Calculated properties

crystal	space group	case	method	mean density of states in a window of roughly ±0.4 eV centred on E_F [states/eV per atom]
AuPbY2	P21/m, monoclinic	-	r²SCAN	0.714
A15 SnTa3	-	chromium substitutional on tantalum, site fraction 1/24	r²SCAN	0.913
SbSiTe3	Cm, monoclinic	Cm configuration, 33% heteroatomic pairs	r²SCAN+rVV10	0.399
PbPdSe	Pca21, orthorhombic	-	r²SCAN	0.302